Calculated properties

Crystal & Symmetry & Theory & Result \\
\hline
hexagonal ZrTi$_2$B$_6$ & #191 & r2SCAN & bare intraband plasma frequency ħω_p 3.91 eV; lowest principal unscreened plasma frequency 3.77 eV; lowest plasmon energy 22.03 eV; solar absorptance α$_s$ (opaque) 43 %; VLT (10 nm film) 22 %; width of the hyperbolic region 0.00 eV \\
InW3O9 & P6mm & r²SCAN+U & bare intraband plasma frequency ħω_p 3.41 eV; lowest principal unscreened plasma frequency 2.62 eV; lowest plasmon energy 1.71 eV; interband transition threshold 2.26 eV; above-plasmon transparency window width 0.54 eV; solar absorptance α$_s$ (opaque) 66 % \\
LaScSi & I4/mmm & r2SCAN & bare intraband plasma frequency ħω_p 2.12 eV; lowest principal unscreened plasma frequency 1.54 eV; lowest plasmon energy 13.38 eV; solar absorptance α$_s$ (opaque) 52 %; VLT (10 nm film) 27 %; width of the hyperbolic region 0.00 eV \\
orthorhombic Er$_2$Pt & #62 & r2SCAN & bare intraband plasma frequency ħω_p 2.64 eV; lowest principal unscreened plasma frequency 1.87 eV; lowest plasmon energy 13.63 eV; solar absorptance α$_s$ (opaque) 48 %; VLT (10 nm film) 27 %; width of the hyperbolic region 0.00 eV \\
rhombohedral Sr$_5$In$_9$ & #166 & r2SCAN & bare intraband plasma frequency ħω_p 3.28 eV; lowest principal unscreened plasma frequency 1.78 eV; lowest plasmon energy 10.80 eV; −ε$_1$/ε$_2$ at 633 nm 0.25; solar absorptance α$_s$ (opaque) 37 %; VLT (10 nm film) 22 % \\
monoclinic Sc$_6$AsP$_2$Te$_3$ & #12 & r2SCAN & bare intraband plasma frequency ħω_p 3.62 eV; lowest principal unscreened plasma frequency 2.23 eV; lowest plasmon energy 17.16 eV; solar absorptance α$_s$ (opaque) 61 %; VLT (10 nm film) 44 %; width of the hyperbolic region 0.40 eV \\
orthorhombic CeNi$_4$Al & #65 & r2SCAN & bare intraband plasma frequency ħω_p 3.45 eV; lowest principal unscreened plasma frequency 3.01 eV; lowest plasmon energy 13.43 eV; −ε$_1$/ε$_2$ at 633 nm 0.34; solar absorptance α$_s$ (opaque) 35 %; VLT (10 nm film) 22 % \\
tetragonal CuSnAs$_2$ & #122 & r2SCAN & bare intraband plasma frequency ħω_p 4.20 eV; lowest principal unscreened plasma frequency 4.14 eV; lowest plasmon energy 15.48 eV; solar absorptance α$_s$ (opaque) 54 %; VLT (10 nm film) 51 %; width of the hyperbolic region 0.00 eV \\
trigonal Hf$_3$TiAs$_2$P$_2$ & #156 & r2SCAN & bare intraband plasma frequency ħω_p 2.82 eV; lowest principal unscreened plasma frequency 2.07 eV; lowest plasmon energy 19.60 eV; solar absorptance α$_s$ (opaque) 46 %; VLT (10 nm film) 26 %; width of the hyperbolic region 0.00 eV \\
orthorhombic LaYAu & #38 & r2SCAN & bare intraband plasma frequency ħω_p 2.63 eV; lowest plasmon energy 11.73 eV; −ε$_1$/ε$_2$ at 633 nm 0.30; solar absorptance α$_s$ (opaque) 42 %; VLT (10 nm film) 29 %; width of the hyperbolic region 0.00 eV \\
rhombohedral Y$_3$Rh$_8$Cu & #160 & r2SCAN & bare intraband plasma frequency ħω_p 4.07 eV; lowest principal unscreened plasma frequency 3.80 eV; lowest plasmon energy 10.06 eV; −ε$_1$/ε$_2$ at 633 nm 0.40; solar absorptance α$_s$ (opaque) 32 %; VLT (10 nm film) 18 % \\
orthorhombic SrYGa$_3$ & #63 & r2SCAN & bare intraband plasma frequency ħω_p 2.40 eV; lowest principal unscreened plasma frequency 1.79 eV; lowest plasmon energy 12.62 eV; −ε$_1$/ε$_2$ at 633 nm 0.00; solar absorptance α$_s$ (opaque) 52 %; VLT (10 nm film) 35 % \\
CuAgAl & P21/m & r2SCAN & bare intraband plasma frequency ħω_p 7.52 eV; lowest principal unscreened plasma frequency 6.86 eV; lowest plasmon energy 13.03 eV; −ε$_1$/ε$_2$ at 633 nm 0.57; solar absorptance α$_s$ (opaque) 29 %; VLT (10 nm film) 33 % \\
Sc8Ge3SbTe4 & R-3m & r2SCAN & bare intraband plasma frequency ħω_p 2.67 eV; lowest principal unscreened plasma frequency 2.53 eV; lowest plasmon energy 0.60 eV; above-plasmon transparency window width 0.06 eV; solar absorptance α$_s$ (opaque) 58 %; VLT (10 nm film) 35 % \\
Ag9Au2Zn & P4/mmm & r2SCAN & bare intraband plasma frequency ħω_p 7.71 eV; lowest principal unscreened plasma frequency 7.63 eV; −ε$_1$/ε$_2$ at 633 nm 7.3; solar absorptance α$_s$ (opaque) 11 %; VLT (10 nm film) 52 %; width of the hyperbolic region 0.00 eV \\
tetragonal VW$_3$Cr$_4$ & #123 & r2SCAN & bare intraband plasma frequency ħω_p 5.12 eV; lowest principal unscreened plasma frequency 4.77 eV; solar absorptance α$_s$ (opaque) 39 %; VLT (10 nm film) 12 %; width of the hyperbolic region 0.00 eV; average interband dielectric loss factor ε″ over the 800–2500 nm band 31 \\
RhPt3Al4 & R3 & r2SCAN & bare intraband plasma frequency ħω_p 4.33 eV; lowest principal unscreened plasma frequency 4.20 eV; lowest plasmon energy 21.22 eV; solar absorptance α$_s$ (opaque) 48 %; VLT (10 nm film) 30 %; width of the hyperbolic region 0.00 eV \\
tetragonal CaScAuZn & #99 & r2SCAN & bare intraband plasma frequency ħω_p 4.38 eV; lowest principal unscreened plasma frequency 3.34 eV; lowest plasmon energy 11.96 eV; −ε$_1$/ε$_2$ at 633 nm 0.54; solar absorptance α$_s$ (opaque) 39 %; VLT (10 nm film) 43 % \\
orthorhombic CaYNi$_2$Al$_4$ & #38 & r2SCAN & bare intraband plasma frequency ħω_p 4.05 eV; lowest principal unscreened plasma frequency 3.59 eV; lowest plasmon energy 14.28 eV; solar absorptance α$_s$ (opaque) 43 %; VLT (10 nm film) 27 %; width of the hyperbolic region 0.00 eV \\
monoclinic Sc$_3$Rh$_2$Ga$_4$ & #12 & r2SCAN & bare intraband plasma frequency ħω_p 3.85 eV; lowest principal unscreened plasma frequency 3.61 eV; lowest plasmon energy 14.66 eV; −ε$_1$/ε$_2$ at 633 nm 0.03; solar absorptance α$_s$ (opaque) 45 %; VLT (10 nm film) 29 % \\
Sr2AlGe & Amm2 & r2SCAN & bare intraband plasma frequency ħω_p 2.15 eV; lowest principal unscreened plasma frequency 0.90 eV; lowest plasmon energy 11.48 eV; interband transition threshold 0.38 eV; solar absorptance α$_s$ (opaque) 57 %; VLT (10 nm film) 34 % \\
Ba3Ni7Al2 & R-3m & r2SCAN & bare intraband plasma frequency ħω_p 2.78 eV; lowest plasmon energy 10.15 eV; −ε$_1$/ε$_2$ at 633 nm 0.39; solar absorptance α$_s$ (opaque) 40 %; VLT (10 nm film) 34 %; width of the hyperbolic region 0.00 eV \\
Zr2Ru3Ga2 & C2/m & r2SCAN & bare intraband plasma frequency ħω_p 3.15 eV; lowest principal unscreened plasma frequency 2.43 eV; lowest plasmon energy 14.44 eV; solar absorptance α$_s$ (opaque) 48 %; VLT (10 nm film) 20 %; width of the hyperbolic region 0.00 eV \\
monoclinic Ca$_2$CuGa & #11 & r2SCAN & bare intraband plasma frequency ħω_p 3.79 eV; lowest principal unscreened plasma frequency 2.08 eV; lowest plasmon energy 11.11 eV; −ε$_1$/ε$_2$ at 633 nm 0.85; solar absorptance α$_s$ (opaque) 33 %; VLT (10 nm film) 44 % \\